First-principles data

compound  symmetry  theory  result
Sc₄InAlN₆  Amm2  HSE06  cell volume V (24 atoms) 266.0 Å³; volume per atom 11.08 Å³
Cu₃VSe₃Te  R3m  PET-OMAD-S+D3(BJ) (machine-learned potential)  unit cell volume (hexagonal axes, Z = 3) 488.0 Å³
Ba₃SrFeO₅  Cmcm  r2SCAN+U  unit cell volume (Z = 4) 756.8 Å³
Ga3Nb3N8  Pm  rev-vdW-DF2  unit cell volume (14 atoms) 197.1 Å³
Pb₃Zr₂Te₇  I4/mmm  PET-OMat-S (machine-learned potential)  cell volume 835.1 Å³; number of atoms in the cell 24
LiCaSn  P-6m2  WC  unit-cell volume 218.8 Å³; number of atoms in the cell 9
BaLaCo₄P₄  P4/mmm  r2SCAN  unit cell volume (10 atoms) 169.4 Å³
AlN  F-43m  PBE  cell volume V (Z = 4) 85.70 Å³
AlB₂N₃  P6₃/mcm  r2SCAN+rVV10  volume of the unit cell 131.8 Å³; number of atoms in the cell 12
MnWO₅  P-1  r2SCAN+rVV10  volume of the unit cell (Z = 2) 144.2 Å³
Na₃BiO₄  P2/c  MACE-MPA-0 (machine-learned potential)  cell volume V (16 atoms) 219.6 Å³
Li₃Y₂ScTe₆  C2/m  r2SCAN+rVV10  unit cell volume 661.2 Å³; number of formula units Z 2